First-principles data

## HfNI [Pmmn, #59]
r2SCAN+rVV10 results
magnetic moment: 0.00 μB per formula unit